{"compound": "CoTiW2S6", "space_group": "Cmcm, No. 63", "method": "r²SCAN+rVV10", "unit-cell volume [Å³]": 1961, "number of formula units Z": 12}
{"compound": "RbAuTi2Nb2O10", "space_group": "P21/m, No. 11", "method": "r2SCAN", "unit-cell volume [Å³]": 499.2, "number of formula units Z": 2}
{"compound": "CsGaAsH", "space_group": "P3m1, No. 156", "method": "WC", "unit-cell volume [Å³]": 96.41, "number of atoms in the cell": 4}
{"compound": "LaCu2InO4", "space_group": "P-3m1, No. 164", "method": "r2SCAN", "unit-cell volume [Å³]": 128.2, "number of formula units Z": 1}
{"compound": "K2VNbO6", "space_group": "P4/mmm, No. 123", "method": "PET-OMat-S (machine-learned potential)", "unit-cell volume (10 atoms) [Å³]": 124.6}
{"compound": "SrPdCuGe2", "space_group": "I-4m2, No. 119", "method": "revTPSS", "unit-cell volume [Å³]": 184.9, "number of atoms in the cell": 10}
{"compound": "Ti2NiAg", "space_group": "P4/mmm, No. 123", "method": "BEEF-vdW", "unit-cell volume [Å³]": 61.98, "number of atoms in the cell": 4, "volume per atom [Å³]": 15.50}
{"compound": "Sr2RhAuN", "space_group": "P4/mmm, No. 123", "method": "r2SCAN", "unit-cell volume (5 atoms) [Å³]": 109.5}
{"compound": "Ca2CdSO6", "space_group": "R-3", "method": "B1WC", "unit-cell volume (hexagonal axes) [Å³]": 327.8, "number of atoms in the cell": 30}
{"compound": "Pb4GeSn3", "space_group": "P2, No. 3", "method": "r2SCAN", "unit-cell volume [Å³]": 294.7, "number of formula units Z": 1}
{"compound": "NaLaTi2O6", "space_group": "P4/mmm", "method": "PET-OMAD-S+D3(BJ) (machine-learned potential)", "unit-cell volume (Z = 1) [Å³]": 113.9}
{"compound": "Mg4Nb2O9", "space_group": "P63/m, No. 176", "method": "PBEsol", "unit-cell volume (Z = 2) [Å³]": 331.8, "volume per atom [Å³]": 11.06}
{"compound": "YNb2Pd9", "space_group": "I4/mmm, No. 139", "method": "r2SCAN", "unit-cell volume (24 atoms) [Å³]": 383.8}
{"compound": "RbK2NaBr4", "space_group": "P2/m, No. 10", "method": "PET-MAD-S 1.6 (machine-learned potential)", "unit-cell volume [Å³]": 280.3, "number of formula units Z": 1}
{"compound": "K5InO4", "space_group": "P2/m, No. 10", "method": "r2SCAN", "unit-cell volume (10 atoms) [Å³]": 229.5}
{"compound": "ScAgZn2", "space_group": "Fm-3m, No. 225", "method": "HSE06", "unit-cell volume [Å³]": 269.2, "number of formula units Z": 4, "volume per atom [Å³]": 16.83}
{"compound": "Au2ZnSiS2Se2", "space_group": "C2, No. 5", "method": "r²SCAN+SOC", "unit-cell volume (Z = 2) [Å³]": 356.3, "volume per atom [Å³]": 22.27}
{"compound": "LuAP", "space_group": "R32, No. 155", "method": "r2SCAN", "unit-cell volume (hexagonal axes, 30 atoms) [Å³]": 329.1}
{"compound": "Cu5NiAl6", "space_group": "Cmmm, No. 65", "method": "PBEsol", "unit-cell volume (24 atoms) [Å³]": 303.9}
{"compound": "Sr4CoN3", "space_group": "C2/m, No. 12", "method": "r2SCAN", "unit-cell volume [Å³]": 3602, "number of formula units Z": 20}
{"compound": "Sr2YWO6", "space_group": "P21/c", "method": "r2SCAN", "unit-cell volume [Å³]": 278.2, "number of atoms in the cell": 20, "volume per atom [Å³]": 13.91}
{"compound": "aluminum phosphide", "space_group": "P42/mnm, No. 136", "method": "r²SCAN+rVV10", "unit-cell volume (Z = 4) [Å³]": 171.0}
{"compound": "corundum-type gallium oxide", "method": "PBEsol", "unit-cell volume (hexagonal axes) [Å³]": 290.7, "number of formula units Z": 6}
{"compound": "cubic Laves phase Au2Pb", "method": "PBEsol", "unit-cell volume (Z = 8) [Å³]": 502.0, "volume per atom [Å³]": 20.92}
{"compound": "ZrAgZn6", "space_group": "P4/mmm, No. 123", "method": "r2SCAN", "unit-cell volume (8 atoms) [Å³]": 124.7}
{"compound": "Cr7Se8", "space_group": "C2/m, No. 12", "method": "PBEsol", "unit-cell volume [Å³]": 525.8, "number of formula units Z": 2, "volume per atom [Å³]": 17.53}
{"compound": "palladium", "method": "PBE", "unit-cell volume [Å³]": 61.48, "number of atoms in the cell": 4}
{"compound": "silver tetrafluoroaurate", "space_group": "I4/mcm, No. 140", "method": "PET-MAD-S 1.6 (machine-learned potential)", "unit-cell volume [Å³]": 355.2, "number of formula units Z": 4, "volume per atom [Å³]": 14.80}
{"compound": "BiMo2O7", "space_group": "P21/m, No. 11", "method": "r²SCAN+U+rVV10", "unit-cell volume (Z = 2) [Å³]": 272.4}
{"compound": "Ag2WO4", "space_group": "Pbam", "method": "r²SCAN+rVV10", "unit-cell volume [Å³]": 179.9, "number of formula units Z": 2}
{"compound": "Sc2TeSe", "space_group": "P63/mmc, No. 194", "method": "PBEsol", "unit-cell volume [Å³]": 173.6, "number of formula units Z": 2}
{"compound": "Nb2SnSSe5", "space_group": "P3m1", "method": "rVV10", "unit-cell volume [Å³]": 213.4, "number of formula units Z": 1}